Calculated properties

Ho2Te4O11 (C2/c, #15) / r2SCAN / static permittivity: 22.3
wurtzite AlN (P63mc), Hf on Al's site next to O on N's site / r2SCAN / transition level above valence band (+2/+1): 3.39 eV / transition level above valence band (+1/0): 3.75 eV / transition level above valence band (0/-1): 4.27 eV / transition level above valence band (-1/-2): 4.72 eV
YNiGe2 (Cmcm, #63) / r2SCAN / superconducting gap: 0.18 meV / gap spread: 89 % / London penetration depth: 53 nm / coherence length: 450 nm / Sommerfeld coefficient with phonon enhancement: 6.1 mJ/(K² mol of formula units) / states of both spins at Fermi level: 0.43 per eV per atom
RhTh2I2 (C2/m, #12) / r2SCAN+rVV10 / states at Fermi level with spin-orbit coupling: 0.61 per eV per atom